DFT results

With r²SCAN, we obtain for Cd$_{2}$OS [No. 122] a Cd-projected ⟨ω$_{ph}$⟩ of 108 cm^-1, an O-projected ⟨ω$_{ph}$⟩ of 389 cm^-1 and a S-projected ⟨ω$_{ph}$⟩ of 246 cm^-1. Calculations on B2 MgSc with r²SCAN yield a Sc-projected ⟨ω$_{ph}$⟩ of 152 cm^-1 and a Mg-projected ⟨ω$_{ph}$⟩ of 213 cm^-1. With r²SCAN, we obtain for KPdZrF7 [Pnna] a K-projected ⟨ω$_{ph}$⟩ of 110 cm^-1, a Pd-projected ⟨ω$_{ph}$⟩ of 163 cm^-1, a Zr-projected ⟨ω$_{ph}$⟩ of 243 cm^-1 and a F-projected ⟨ω$_{ph}$⟩ of 284 cm^-1. With r²SCAN, we obtain for CaCu5-type Cu$_{5}$Y an Y-projected ⟨ω$_{ph}$⟩ of 124 cm^-1 and a Cu-projected ⟨ω$_{ph}$⟩ of 162 cm^-1.